{"compound": "IrCuAl4", "space_group": "I422, #97", "method": "PET-OMat-S (machine-learned potential)", "lowest optical phonon at the zone centre (negative if imaginary) [cm⁻¹]": 114.2}
{"compound": "tetragonal tungsten disilicide", "system": "neutral V_W, W-rich", "method": "r²SCAN", "unrelaxed formation energy [eV]": 3.41, "change of net moment [μB]": 0.0}
{"compound": "Y2ScZnC", "space_group": "P4/mmm, #123", "method": "r²SCAN", "magnetic moment [μB per atom]": 0.0}
{"compound": "BaAgTeF", "space_group": "P4/nmm, #129", "system": "V_Te", "method": "HSE06", "remark": "further charges may be stable", "transition level above valence band (+2/0) [eV]": 0.49, "transition level below conduction band (+2/0) [eV]": 2.03, "transition level above valence band (0/-1) [eV]": 2.22, "transition level below conduction band (0/-1) [eV]": 0.30, "transition level above valence band (-1/-2) [eV]": 2.31, "transition level below conduction band (-1/-2) [eV]": 0.21}
{"compound": "Cs3TlF6", "space_group": "I4/mmm", "method": "r²SCAN", "electron density of states mass [m_e]": 0.67, "effective density of conduction states at 300 K [per cm³]": 1.4e+19, "distance to the next conduction band [eV]": 2.62, "hole mass [m_e]": 1.6, "hole density of states mass [m_e]": 4.2, "effective density of valence states at 300 K [per cm³]": 2.2e+20}
{"compound": "Li3Ba2TaN4", "space_group": "C2/c, #15", "method": "r²SCAN", "field gradient Vzz (Ba) [×10²¹ V/m²]": 10.8, "field gradient's asymmetry (Ba)": 0.73, "quadrupole coupling size (Ba) [MHz]": 61.9, "highest NQR line (Ba) [MHz]": 33.6, "field gradient Vzz (Ta) [×10²¹ V/m²]": 3.59, "field gradient's asymmetry (Ta)": 0.72}
{"compound": "AgCuCdSnSe4", "space_group": "I-4", "system": "Cd vacancy, in the growth that favours it most", "method": "r²SCAN+rVV10 with HSE06 band edges", "remark": "further charges may be stable", "formation energy with Fermi level at valence band top (charge +1) [eV]": 1.68, "formation energy with Fermi level at valence band top (charge 0) [eV]": 1.48, "formation energy with Fermi level at valence band top (charge -1) [eV]": 1.60, "formation energy with Fermi level at valence band top (charge -2) [eV]": 1.82}
{"compound": "Zr5Al2Te2", "space_group": "Cmce, #64", "method": "r²SCAN", "elastic constant (C44) [GPa]": 54.4, "elastic constant (C55) [GPa]": 57.6, "elastic constant (C66) [GPa]": 25.7}
{"compound": "Sc6CrBi2", "space_group": "P-62m", "method": "r²SCAN", "formation energy [eV per atom]": -0.4}
{"compound": "C6H6Cl2N2OPd", "space_group": "P21/c, #14", "method": "r²SCAN+rVV10", "energy above hull [meV/atom]": 303, "cohesive energy [eV/atom]": 4.63, "density [g/cm³]": 2.34}
{"compound": "CaGeAs", "space_group": "P4/nmm, #129", "method": "r²SCAN", "interband ε2 (3 eV)": 9.4, "interband ε2 (5 eV)": 12}
{"compound": "Pd2PtAu8", "space_group": "C2/m", "method": "r²SCAN", "resistivity times mean free path along worst axis [×10⁻¹⁶ Ω m²]": 15.2}